Computed values

r2SCAN meta-GGA predicts that rock-salt PaP has a volume-normalized absorption cross section of a small nanosphere in water (400–700 nm) of 11 μm²/μm³ and a volume-normalized absorption cross section of a small nanosphere in water (700–1350 nm) of 11 μm²/μm³.